First-principles data

[PBEsol] Sn₃Si₂Ge₂C₃ [Cm]: cell volume V (20 atoms) = 338.8 Å³
[r2SCANh] Zn₇Mg₈GeSi₁₆As₃₂ [I4̄]: cell volume V (Z = 2) = 2884 Å³